compound & space group & method & net magnetic moment [μB per formula unit] \\
\hline
Cd1 Cu2 S2 Se2 Si1 & C2 & DFT-r2SCAN & 0.00 \\